Calculated properties

Q: What does r2SCAN+rVV10 with HSE06 band edges give for Zn vacancy in ZnIn2TeSe3 in P1 (in the growth that favours it most)?
A: The formation energy in the -2 charge state with the Fermi level at the valence band maximum is 3.11 eV.

Task: estimate the r2SCAN+rVV10 with HSE06 band edges result for 413 MAX phase AlTi₄N₃(0001) on cubic SiGe(110) (remark: this method failed a lab check: a barrier's change between two metals on one substrate).
Answer: φBn 0.64 eV and φBp 0.37 eV

Task: estimate the r2SCAN meta-GGA result for SmBi₂O₄Br in P4/mmm (at 300 K).
Answer: third-order anharmonic force in classically sampled thermal configurations as a percent of the harmonic force 15, Γ_4ph as a percentage of Γ_total for heat-carrying phonons 13 and coherences' conductivity κC as a percentage of total lattice thermal conductivity 3

Task: estimate the r2SCAN meta-GGA result for mu-Nb6Fe7 in R-3m.
Answer: ρλ along the worst axis 43.7 ×10⁻¹⁶ Ω m²

Q: What does r2SCAN meta-GGA give for LaGa₂N₃ in Cmc2₁?
A: The density is 6.34 g/cc and the energy of cohesion is 4.91 eV per atom.

Q: What does r2SCAN meta-GGA give for LaW₂Al₄ in I4/mmm?
A: The average volume per atom is 18.0 Å³/atom.

Task: estimate the GW (G0W0 from r2SCAN) result for Ho2CdS4 in Fd-3m (remark: 4f levels left out).
Answer: calculated energy gap 2.64 eV

Task: estimate the r2SCAN with HSE06 band edges result for substitutional Mn on the Ga site in Ga₄AsP₃ in P-43m (in the growth that favours it most).
Answer: formation energy in the +2 charge state with the Fermi level at the valence band maximum 1.74 eV, formation energy in the -1 charge state with the Fermi level at the valence band maximum 1.50 eV and formation energy in the -2 charge state with the Fermi level at the valence band maximum 4.05 eV

Q: What does r2SCAN meta-GGA give for the (100) facet of KNH₂SO₃ in Pbcm (terminated by K over N)?
A: The specific surface energy is 0.28 J m⁻².

Task: estimate the HSE06+SOC result for holes in the valence band of wurtzite GeSi in P6₃mc.
Answer: Seebeck coefficient α for a doping density of 1e+18/cm³ at 900 K 379 uV/K, Seebeck coefficient α for a doping density of 1e+19/cm³ at 900 K 356 uV/K and Seebeck coefficient α for a doping density of 1e+20/cm³ at 900 K 183 uV/K

Task: estimate the r2SCAN meta-GGA result for Y₃AgGa₃Ge₂ in P-62m.
Answer: average Bader volume of Y 16.3 Å³, average Bader volume of Ag 21.3 Å³, average Bader volume of Ga 20.2 Å³ and average Bader volume of Ge 26.5 Å³

Q: What does DFT (PBEsol) give for a neutral Cu monovacancy in RuPt₂CuAl₂ in P-4m2 (24-atom cell)?
A: The density of electronic states g(E) within roughly 0.4 eV on either side of the Fermi level is 0.730 states/eV per atom.

Q: What does r2SCAN meta-GGA give for Ca5V3O12F in P-1?
A: The mean net atomic charge of Ca from Bader analysis is 1.65 e, the mean net atomic charge of V from Bader analysis is 2.23 e, the mean net atomic charge of O from Bader analysis is -1.17 e and the mean net atomic charge of F from Bader analysis is -0.85 e.

Q: What does optB88-vdW give for neutral antisite Ca on the Au sublattice (next to 10 Au and 2 Ca) in CaAu₇ in Fm-3m (32-atom cell)?
A: The density of electronic states g(E) within roughly 0.4 eV on either side of the Fermi level is 0.315 states/eV per atom.

Q: What does r2SCAN meta-GGA give for SrLaReN₄ in P2₁/m?
A: The energy above hull (E_hull) is 0.0 meV/atom, the energy of cohesion is 5.71 eV per atom, the density is 6.33 g/cc and the heat of formation with spin-orbit effects included is -1.067 eV per atom.

Task: estimate the r2SCAN+rVV10 result for SnSe₂ in R-3m.
Answer: band gap pressure coefficient -214 meV/GPa, calculated band gap volume deformation potential 4.93 eV, calculated direct band gap deformation potential ∂Eg,dir/∂ln V 4.56 eV and bulk modulus 23.0 GPa

Q: What does r2SCAN+SOC give for K₂GaSb₂ in Pnma?
A: The valence-band spin splitting is 0.00 meV, the spin-splitting parameter α of the valence band is 0.00 eV Å, the spin-orbit-induced spin splitting in the conduction band is 0.00 meV and the linear spin-splitting coefficient of the conduction band is 0.00 eV Å.

Q: What does r2SCAN meta-GGA give for Tb₂Cu(SO₄)₂(OH)₄ in P2₁/c?
A: The mass-specific isochoric heat capacity at 298 K is 0.500 J g⁻¹ K⁻¹.

Task: estimate the DFT (PBEsol) result for a neutral In monovacancy (site 2 of 2) in CaIn₆Ga in P4/mmm (32-atom cell).
Answer: density of electronic states g(E) within roughly 0.4 eV on either side of the Fermi level 0.473 states/eV per atom

Task: estimate the HSE06 hybrid DFT result for a statistically disordered mixed crystal of GaSeS (S fraction 0.5) in P6₃/mmc.
Answer: calculated SOC-corrected band gap 2.14 eV, calculated minimum direct band gap 2.31 eV and calculated bandgap bowing coefficient b -0.02 eV

Q: What does r2SCAN+rVV10 give for the (10-1) facet of Tb₃Sb₂Te in C2/c?
A: The vacuum work function is 3.45 eV.

Q: What does DFT (PBEsol) give for Y₂IrPdC in P4/mmm?
A: The average volume per atom is 18.4 Å³/atom.

Q: What does HISS give for SrRh₂Se₆ in P-31m?
A: The calculated energy gap is 0.00 eV.

Q: What does r2SCAN meta-GGA give for Zr₃RhAu₂Al₃ in P-62m?
A: The interband part of Im ε(ω) at a photon energy of 0.5 eV is 40, the interband part of Im ε(ω) at a photon energy of 0.75 eV is 31, the interband part of Im ε(ω) at a photon energy of 1 eV is 32, the interband part of Im ε(ω) at a photon energy of 1.25 eV is 31, the interband part of Im ε(ω) at a photon energy of 1.5 eV is 27 and the interband part of Im ε(ω) at a photon energy of 2 eV is 19.

Q: What does r2SCAN meta-GGA give for Ca₃Pd₇Cu₂ in R-3m?
A: The ρλ along the worst axis is 31.7 ×10⁻¹⁶ Ω m².

Q: What does r2SCAN meta-GGA give for LaScTe in P4/nmm?
A: The average volume per atom is 28.1 Å³/atom.

Task: estimate the r2SCAN meta-GGA result for Ga₇S₁₀ in R32.
Answer: conduction-band effective mass 1.10 m_e

Task: estimate the r2SCAN+U result for In₂VF₆ in P2₁/c.
Answer: elastic stiffness C44 16.8 GPa, elastic stiffness C55 11.1 GPa, elastic stiffness C66 8.4 GPa, elastic stiffness C15 2.4 GPa, elastic stiffness C25 0.8 GPa and elastic stiffness C35 9.4 GPa

Q: What does r2SCAN meta-GGA give for Cs₂CuAuO₄ in Amm2?
A: The lowest optical-branch frequency at the BZ center (negative for an imaginary mode) is 46.44 cm⁻¹.

Q: What does r2SCAN with HSE06 band edges give for Se on As's site in Na3AsS3 in P213 (remark: further charges may be stable)?
A: The ZPL energy for electron capture by the 0 charge state is 1.59 eV, the Franck–Condon shift for electron capture at charge 0 is 0.89 eV, the mean phonon energy of the q → q − 1 electron-capture transition with q = 0 is 21 meV, the lower limit of the Huang-Rhys parameter for electron capture at q = 0 is 42.0, the classical electron capture barrier for charge state 0 is 0.14 eV and the luminescence band maximum for radiative capture of an electron by the defect with charge 0 is 0.70 eV.

Q: What does r2SCAN with HSE06 band edges give for substitutional Ga on the Ge site in GeTa₂O₆ in Cc (in the growth that favours it most)?
A: The formation energy in the +1 charge state with the Fermi level at the valence band maximum is -0.03 eV, the formation energy in the 0 charge state with the Fermi level at the valence band maximum is 1.56 eV and the formation energy in the -1 charge state with the Fermi level at the valence band maximum is 3.29 eV.

Task: estimate the r2SCAN+rVV10 result for ZrNb₂S₆ in P6₃/mcm.
Answer: density 4.22 g/cc, signed distance to the hull of all other phases (positive above) 105 meV/atom, energy of cohesion 5.53 eV per atom and N(EF) 0.32 per eV per atom